Calculated properties

AuScGeO5 (No. 2) / r2SCAN / total magnetic moment 0.00 μB/formula unit
Zr3Cu4Ge2 (No. 189) / r2SCAN / total magnetic moment 0.00 μB/formula unit